crystal & symmetry & theory & r2SCAN-calculated gap in the absence of spin-orbit effects [eV] \\
\hline
ZnBaAs$_{2}$O$_{7}$ & P2$_{1}$/c & r²SCAN & 3.81 \\
VTa$_{9}$O$_{25}$ & I-4 & r²SCAN & 3.03 \\
PaPdTlSe$_{3}$ & Cmcm & r²SCAN & 0.64 \\
C$_{7}$H$_{15}$ClN$_{2}$O & P2$_{1}$ & r²SCAN & 5.64 \\
Rb2CaHg2Se4 & C2/m & r²SCAN & 1.27 \\
C$_{5}$H$_{7}$BrO$_{2}$Pd & P-1 & r²SCAN & 2.47 \\
Ti2ON2 & P1 & r²SCAN & 1.28 \\
inverse perovskite potassium auride oxide & - & r²SCAN & 0.69 \\
InBF4 & Pmn21 & r²SCAN & 4.66 \\
silver(I) perrhenate & Pmn2$_{1}$ & r²SCAN & 2.73 \\
GaPb$_{2}$NaBr$_{6}$ & R3 & r²SCAN & 2.80 \\
ammonium tetrafluorogallate & I4/mcm & r²SCAN & 6.45 \\